Computed values

formula & symmetry & theory & cell volume [Å³] & number of atoms in the cell & volume per atom [Å³] \\
\hline
Ni3Cu5In4 & P-3m1 & PET-OMat-S (machine-learned potential) & 175.6 & 12 & 14.63 \\